Computed values

crystal & space group & functional & remark & result \\
\hline
V6MnGe & Pm-3 & r2SCAN meta-GGA & - & cell volume V (Z = 1) 104.7 Å³ \\
TaIr2B4 & #71 & PET-OMat-S (machine-learned potential) & - & cell volume V (Z = 2) 137.8 Å³ \\
TiAu2 & #139 & GGA-PBEsol & - & cell volume V 98.67 Å³; number of atoms in the cell 6 \\
double perovskite Ca2TiSiO6 & - & PET-OMat-S (machine-learned potential) & - & cell volume V 419.6 Å³; number of formula units Z 4 \\
delafossite LuAgO2 & - & optB88-vdW & doubtful: the cell isn't fully relaxed & cell volume V (hexagonal axes) 190.6 Å³; number of atoms in the cell 12 \\
Tl2MgSnTe4 & #121 & r2SCAN+rVV10 & - & cell volume V 523.8 Å³; number of atoms in the cell 16 \\
Mn2IrCoGe2 & P-6m2 & GGA-PBEsol & - & cell volume V (Z = 1) 77.04 Å³ \\
CoInNi & P3m1 & rSCAN & - & cell volume V (Z = 1) 43.86 Å³ \\